Simulation summary

We ran Boltzmann equation in r2SCAN on Fe3Si2O8 in P21/c (remark: without scattering by spins) and found that its κL anisotropy (max/min) at room temperature from the r²SCAN phonon BTE is 1.56, its lowest directional κL at room temperature (r2SCAN, phonon BTE) is 4.22 W/m·K and its r²SCAN-calculated mean κph at room temperature is 5.64 W/m·K.
We ran HSE12 on tetragonal TiVW2 in P4/mmm and found that its lowest optical phonon frequency at Γ (imaginary shown as negative) is 68.19 cm^-1.
We ran r2SCAN+rVV10 on P63/mmc Ti(0001)/R-3c Al2O3(01-12) (remark: this method failed a lab check: work of separation) and found that its work of interfacial separation is 2.54 J m⁻².
When tetragonal ordered In0.75Ga0.25Bi in P-4m2 is calculated with LDA, the lowest optical phonon frequency at Γ (imaginary shown as negative) is 22.13 cm^-1.
When Ba2Pt4CuAs3 in P-4m2 is calculated with r2SCAN, the ε′(633 nm) is 3.0 and the ε″(633 nm) is 14.
We ran r2SCAN on mullite-type Bi2Ga2Al2O9 (T/K = 600) and found that its median phonon MFP for thermal transport is 30 nm, its median group velocity of heat-carrying phonons is 2.6 km s⁻¹ and its median lifetime of the phonons responsible for heat conduction is 11 ps.
When rhombohedral YIrH6 in R-3m is calculated with r2SCAN, the Eg (r2SCAN, no SOC) is 2.36 eV.
When orthorhombic MgNbB4 in Immm is calculated with r2SCAN, the imaginary part of the dielectric constant due to interband transitions at 0.5 eV is 6.7, the imaginary part of the dielectric constant due to interband transitions at 0.75 eV is 8.3, the imaginary part of the dielectric constant due to interband transitions at 1 eV is 14, the imaginary part of the dielectric constant due to interband transitions at 1.25 eV is 20, the imaginary part of the dielectric constant due to interband transitions at 1.5 eV is 27 and the imaginary part of the dielectric constant due to interband transitions at 2 eV is 15.
We ran rev-vdW-DF2 on Au substituting for Ag (next to 9 Ag and 3 Cu) in Ag2Cu5Al5 in P3m1 (1 in 8) (remark: doubtful: it includes the strain energy of another functional's geometry) and found that its ΔE_sub is -0.25 eV.
When amorphous Hf77Nb23 oxide is calculated with r2SCAN+rVV10 (remark: a learned potential made the glass), the dens. is 8.178 g/cm3, the Young modulus is 129.428 GPa, the mean number of nearest neighbours around a cation is 6.372, the average bond length is 2.080 Å and the formation energy is -3.496 eV atom⁻¹.
When Cd3SnTe4 in R-3m is calculated with HSE06, the calculated band gap is 0.00 eV.
We ran r2SCAN+rVV10 on rhombohedral CaGe3 in R-3m and found that its crystallographic density Dx is 4.63 g/cm3, its ΔE vs. competing phases is 29 meV atom⁻¹, its cohesive energy per atom is 4.00 eV atom⁻¹ and its N(EF) is 0.09 per eV per atom.
We ran r2SCAN on a random alloy of Y0.35Sc0.65VO4 in I41/a and found that its heat of mixing is 8.2 meV atom⁻¹, its regular-solution interaction parameter is 0.216 eV per shared site, its crystallographic density Dx is 4.45 g/cm3 and its relative excess volume V^E/V_Vegard is 0.1 %.
We ran r2SCAN with HSE06 band edges on N replacing O (N_O) in double perovskite Sr2ScTaO6 in P21/c (4e site (0.32, 0.23, 0.03)) (remark: further charges may be stable) and found that its (+3/+2) defect level above the top of the valence band is 1.02 eV, its (+3/+2) defect level below the bottom of the conduction band is 4.07 eV, its (+2/0) defect level above the top of the valence band is 1.65 eV, its (+2/0) defect level below the bottom of the conduction band is 3.45 eV, its (0/-1) defect level above the top of the valence band is 1.97 eV and its (0/-1) defect level below the bottom of the conduction band is 3.13 eV.
We ran r2SCAN on orthorhombic ordered Ba0.5Sr0.25Ca0.25 in Cmmm and found that its volume is 57.3 Å³ per atom.
We ran r2SCAN+rVV10 on HgNpCl3 in P-1 and found that its hole mass mh at 4 degrees from [101] is 18 m_e and its hole mass mh at 9 degrees from [1−1−1] is 26 m_e.
We ran PBEsol on Sn2Be2SSe3 in P3m1 and found that its lowest optical phonon frequency at Γ (imaginary shown as negative) is -27.76 cm^-1.
We ran r2SCAN+U+rVV10 on Cs2GaTiCl6 in Immm and found that its splitting between the top valence band and the next same-spin band is 0.20 eV.
When CaMnC in P4/nmm is calculated with r2SCAN+rVV10, the ħω_p is 2.30 eV, the root mean square (RMS) electron velocity on the Fermi surface is 3.72 ×10⁵ m/s, the ρ0λ product is 35.6 ×10⁻¹⁶ Ω m², the smallest principal plasma frequency is 0.72 eV, the largest principal plasma frequency is 2.77 eV and the best-axis ρλ is 24.7 ×10⁻¹⁶ Ω m².
When Pmmn Ag3Sn(100)/P63mc AlN(0001)A, lattice match 2 is calculated with r2SCAN+rVV10 (remark: this method failed a lab check: work of separation), the work of interfacial separation is 1.59 J m⁻².
We ran r2SCAN on orthorhombic FeSbAs in Pmn21 and found that its formation enthalpy is -0.01 eV atom⁻¹.
When a tetragonal Ru2PtNiAl4(110) slab in P4/mmm (film thickness 6.4 Å) is calculated with r2SCAN, the workfunction is 4.85 eV.
When cubic PtPdAl2 in Fm-3m is calculated with r2SCAN (remark: doubtful: two programs disagree under PBEsol), the electron-phonon coupling constant λ is 0.636.
When Zr7Co3 in P63mc is calculated with r2SCAN, the CIELAB lightness L* is 82, the CIELAB a* is -1, the CIELAB yellow-blue coordinate b* is 3 and the chroma C* is 3.